Calculated properties

* WBi6O12 (R-3, #148): r2SCAN+rVV10 volume of the unit cell (hexagonal axes, 57 atoms) 865.3 Å³
* Mg2SrAs2 (P-3m1, #164): PBEsol unit cell volume 123.1 Å³, number of atoms in the cell 5
* La2Sb5 (P21/m): r2SCAN+rVV10 volume of the unit cell 898.0 Å³, number of formula units Z 4
* W2Ta (P4_2/mmc, #131): r2SCAN volume of the conventional unit cell (Z = 8) 402.5 Å³
* GaAu2Pd3 (Cmmm, #65): r2SCAN unit cell volume (Z = 4) 375.1 Å³
* In16PdGe7S32 (C2/m, #12): r2SCANh cell volume V 2523 Å³, number of atoms in the cell 112
* GaRhF6 (C2/m): r2SCAN cell volume (48 atoms) 657.6 Å³
* Zr3Te2 (I4/mmm, #139): optPBE-vdW volume of the unit cell 265.0 Å³, number of atoms in the cell 10, volume per atom 26.50 Å³
* Mg4CaBaAs4 (P2/m, #10): PET-OMAD-S (machine-learned potential) unit cell volume 248.1 Å³, number of formula units Z 1
* Tm3YS6 (R3): r2SCAN conventional cell volume (hexagonal axes, 30 atoms) 733.2 Å³
* Nb6PtAl (Pm-3): PBEsol volume of the unit cell (8 atoms) 135.1 Å³
* FeCu2F6 (P2_1/c, #14): r2SCAN+U unit cell volume (18 atoms) 221.0 Å³, volume per atom 12.28 Å³
* Cr3K4Br7F6 (P-6, #174): r2SCAN+U volume of the unit cell 472.0 Å³, number of atoms in the cell 20, volume per atom 23.60 Å³
* CdZn(NH2)F3 (Pmn21): HSE06 unit cell volume 211.4 Å³, number of formula units Z 2, volume per atom 13.21 Å³
* EuAgTeF (P4/nmm): PBEsol unit-cell volume 168.9 Å³, number of formula units Z 2
* Mo3WS8 (Imm2, #44): rev-vdW-DF2 cell volume V 429.1 Å³, number of atoms in the cell 24, volume per atom 17.88 Å³